{"compound": "SrCu2GeS4", "space_group": "P3221", "system": "(10-10) surface, ending in S over S and Sr", "method": "r2SCAN", "filled surface states above valence top [eV]": 0.29, "empty surface states below conduction bottom [eV]": 0.14, "tensile surface stress averaged over directions [N/m]": 0.1}
{"compound": "La-Cu-Zn compound La2CuZn2", "space_group": "C2/m", "method": "r2SCAN", "interband ε2 (3 eV)": 8.1, "interband ε2 (5 eV)": 5.3}
{"compound": "zinc scandium indium nitride ZnSc2InN", "space_group": "P4/mmm", "method": "N12", "lowest optical phonon at the zone centre (negative if imaginary) [cm⁻¹]": 54.09}
{"compound": "Na2GeO3", "space_group": "Cmc21", "system": "electrons", "method": "HSE06 + spin-orbit coupling", "Seebeck coefficient at 900 K (doping 1e+18 per cm³) [μV/K]": -530, "Seebeck coefficient at 900 K (doping 1e+19 per cm³) [μV/K]": -334, "Seebeck coefficient at 900 K (doping 1e+20 per cm³) [μV/K]": -152}
{"compound": "W2SeTe3", "space_group": "P21/m", "system": "sheet, 1 layer thick", "method": "r2SCAN+rVV10", "cleavage energy [J/m²]": 0.4}
{"compound": "thallium titanium oxide Tl2Ti4O9", "space_group": "C2/m", "method": "HSE06", "calculated least direct gap [eV]": 4.06}
{"compound": "Ca-Al compound CaAl3", "space_group": "Pmmn", "method": "r2SCAN", "nearest neighbours (Al–Al) [Å]": 2.73, "nearest neighbours (Ca–Al) [Å]": 3.20}
{"compound": "Ir-Sn compound IrSn2", "space_group": "Fm-3m", "method": "r2SCAN", "bulk modulus [GPa]": 129}
{"compound": "Li-Pt compound LiPt", "space_group": "P-6m2", "method": "r2SCAN", "bulk modulus [GPa]": 126}
{"compound": "AgTi2(AsO4)3", "space_group": "R-3c", "method": "r2SCAN", "electrons per atom (filled shells, Ag 4d)": 9.9, "band centre from the valence band top (filled shells, Ag 4d) [eV]": -0.91, "electrons per atom (filled shells, Ti 3d)": 1.9, "band centre from the valence band top (filled shells, Ti 3d) [eV]": -4.53, "electrons per atom (filled shells, As 4s)": 0.5, "band centre from the valence band top (filled shells, As 4s) [eV]": -9.58}
{"compound": "chromium nitride CrN2", "space_group": "P-6m2", "method": "MS2", "volume [Å³ per atom]": 8}
{"compound": "LiCd2IO6", "space_group": "R-3", "method": "r2SCAN", "electron density of states mass [m_e]": 0.33, "effective density of conduction states at 300 K [per cm³]": 4.8e+18, "distance to the next conduction band [eV]": 2.76, "hole mass [m_e]": 2.8, "hole density of states mass [m_e]": 4.3, "effective density of valence states at 300 K [per cm³]": 2.3e+20}